Computed values

[PBEsol] Hf2Cu2PbSiAs2 (P-4m2) (remark: without LO-TO splitting): top zone-centre optical mode = 323 cm-1
[r2SCAN] ScCl (R3̄m): calculated energy gap = 0.0 eV
[r²SCAN+rVV10] C₁₄H₂₆N₂O₁₂Zn (P1̄): mean atomic volume = 9 Å³ per atom
[PBEsol] Zn₂PtCa (P4/mmm): min. optical phonon freq. at Γ (imag. as negative) = -29.55 cm-1
[r²SCAN+rVV10 with HSE06 band edges] SnAu₂BaS₄ (C222₁), N dopant on a S site, 8c site (0.22, 0.32, 0.01), most favorable growth conditions for this defect (remark: further charges may be stable): ΔHf (EF = E_VBM + Eg/2) = 3.44 eV
[r2SCAN] YbTl (Pm-3m): electronic density of states N(EF) with SO coupling = 1.44 per eV per atom
[r²SCAN+rVV10 with HSE06 band edges] monolayer PtSTe stacked on monolayer PtTe₂ (remark: this method failed a lab check: barrier for holes): band offset VBM(bottom layer) − VBM(top layer) = 0.507 eV
[HSE06] Si₂SeS (Pmc2₁): calculated energy gap = 0.4 eV
[r2SCAN] Ca2AgAl (P21/m): shortest Ag–Al distance = 2.62 Å, shortest Ca–Ag distance = 3.21 Å, shortest Ca–Al distance = 3.23 Å
[r²SCAN with HSE06 band edges] ZnRhF5 (C2/c), Li on Zn's site (remark: further charges may be stable): number of unpaired spins in charge state 0 = 1, number of unpaired spins in charge state -1 = 0.00
[r2SCAN] Pt₆RhNi₅ (Immm): Fermi-level density of states = 0.87 per eV per atom
[r²SCAN+rVV10] Ga4BiAs3 (Amm2), at 300 K (remark: metallic, and in good metals electrons carry most of the heat; the lattice part leaves out scattering by electrons, so may be too high): phonon thermal conductivity (κph) = 14 W m⁻¹ K⁻¹, lattice contribution to thermal conductivity in the isotopically pure limit = 14 W m⁻¹ K⁻¹, κL at 100 nm grain size = 7.3 W m⁻¹ K⁻¹, lattice component of thermal diffusivity = 8.8 mm²/s, constant-volume heat capacity = 1.58 MJ/(m³ K), heat-capacity-weighted anharmonic phonon linewidth as a percentage of frequency = 0.65